{"compound": "Mg2Ti6Zn", "space_group": "I4/mmm", "system": "spin-orbit: if heavy", "method": "isotropic Eliashberg theory in r²SCAN", "T_c from the isotropic Eliashberg equations using r2SCAN with any SOC correction applied [K]": 3.4}
{"compound": "Pd5Ge2", "space_group": "C2/c", "method": "isotropic Eliashberg theory in r²SCAN", "T_c from the isotropic Eliashberg equations using r2SCAN with any SOC correction applied [K]": 0.3}